First-principles data

Rb₂CdP₂O₇ (space group P2₁/c) / DFT (r2SCAN) / rubidium phonon band centre 79 cm-1 / cadmium phonon band centre 127 cm-1 / phosphorus phonon band centre 629 cm-1 / oxygen phonon band centre 492 cm-1
Sr2Ca2BiSbO (space group I4mm) / r2SCAN+rVV10 / strontium phonon band centre 106 cm-1 / calcium phonon band centre 190 cm-1 / bismuth phonon band centre 77 cm-1 / antimony phonon band centre 102 cm-1 / oxygen phonon band centre 286 cm-1
MgPtSi (space group Pnma) / DFT (r2SCAN) / magnesium phonon band centre 214 cm-1 / platinum phonon band centre 93 cm-1 / silicon phonon band centre 306 cm-1
InZr₃F₁₅ (space group R3̄c) / DFT (r2SCAN) / indium phonon band centre 189 cm-1 / zirconium phonon band centre 252 cm-1 / fluorine phonon band centre 310 cm-1
CuAuGa₄ (space group P4/mmm) / DFT (r2SCAN) / copper phonon band centre 168 cm-1 / gold phonon band centre 87 cm-1 / gallium phonon band centre 137 cm-1
SrMn2F6 (space group C2/m) / r2SCAN+U / strontium phonon band centre 132 cm-1 / manganese phonon band centre 206 cm-1 / fluorine phonon band centre 251 cm-1
CuIn2PSe2 (space group I-4m2) / r2SCAN+rVV10 / copper phonon band centre 115 cm-1 / indium phonon band centre 122 cm-1 / phosphorus phonon band centre 291 cm-1 / selenium phonon band centre 156 cm-1
LiSr₄Si₄N₈F (space group P4nc) / DFT (r2SCAN) / lithium phonon band centre 447 cm-1 / strontium phonon band centre 141 cm-1 / silicon phonon band centre 537 cm-1 / nitrogen phonon band centre 559 cm-1 / fluorine phonon band centre 238 cm-1
Ba₄Fe₂S₄I₅ (space group I4/m) / r2SCAN+rVV10 / barium phonon band centre 75 cm-1 / iron phonon band centre 222 cm-1 / sulfur phonon band centre 235 cm-1 / iodine phonon band centre 66 cm-1
Ag₂CuInS₄ (space group I4̄) / DFT (r2SCAN) / silver phonon band centre 83 cm-1 / copper phonon band centre 143 cm-1 / indium phonon band centre 116 cm-1 / sulfur phonon band centre 242 cm-1
MgSbF₅ (space group P2₁/c) / DFT (r2SCAN) / magnesium phonon band centre 327 cm-1 / antimony phonon band centre 160 cm-1 / fluorine phonon band centre 274 cm-1
In2SnS (space group I-42d) / r2SCAN+rVV10 / indium phonon band centre 107 cm-1 / tin phonon band centre 123 cm-1 / sulfur phonon band centre 210 cm-1